Formula	Space group	Theory	Remark	Result
FeReF7	C2221	r2SCAN+U+rVV10	-	volume of the unit cell 447.8 Å³; number of formula units Z 4
BiSc3S6	P21/m	hybrid DFT (HSE06)	-	cell volume V 417.0 Å³; number of atoms in the cell 20; volume per atom 20.85 Å³
KSn₂Ge₃	C2/m, monoclinic	DFT (r2SCAN)	-	unit cell volume (24 atoms) 646.8 Å³; volume per atom 26.95 Å³
Cd₂Hg₂SeTe₃	Cm, monoclinic	SevenNet-0+D3(BJ) (machine-learned potential)	-	unit cell volume 537.4 Å³; number of formula units Z 2; volume per atom 33.59 Å³
ZnCrSe₂	P4̄m2, tetragonal	HSEsol	-	cell volume (4 atoms) 91.68 Å³; volume per atom 22.92 Å³
Nb₂F₁₃	P1̄, triclinic	r2SCAN+rVV10	-	unit cell volume (Z = 1) 201.6 Å³; volume per atom 13.44 Å³
tungsten trisulfide	P4/nmm, tetragonal	PET-OMAD-S (machine-learned potential)	-	conventional cell volume (Z = 2) 227.5 Å³
TiIrPtZn	I4̄m2, tetragonal	DFT (r2SCAN)	-	unit cell volume 115.1 Å³; number of formula units Z 2
TiTa₂Ru₃	P4/mmm, tetragonal	DFT (r2SCAN)	-	cell volume (Z = 1) 91.50 Å³
MgMnRh₄O₈	F4̄3m, cubic	MACE-MPA-0 (machine-learned potential)	-	volume of the unit cell 657.9 Å³; number of atoms in the cell 56
zinc-blende GaN	F-43m	rSCAN	-	cell volume (Z = 4) 93.51 Å³; volume per atom 11.69 Å³
LiCdInTe₃	P1, triclinic	r2SCAN+D4	-	unit-cell volume 200.5 Å³; number of atoms in the cell 6
Sr₂OI₂	Ibam, orthorhombic	DFT (r2SCAN)	-	volume of the unit cell (20 atoms) 643.0 Å³
PtGe2	Fm-3m	DFT (LDA)	-	volume of the unit cell (Z = 4) 210.8 Å³
K₃TeO₃F₃	R3, rhombohedral	DFT-PBEsol	doubtful: two programs disagree under PBEsol	cell volume V (hexagonal axes, Z = 3) 516.6 Å³; volume per atom 17.22 Å³
La₂ThIn	P4/mmm, tetragonal	DFT (r2SCAN)	-	unit cell volume (4 atoms) 126.8 Å³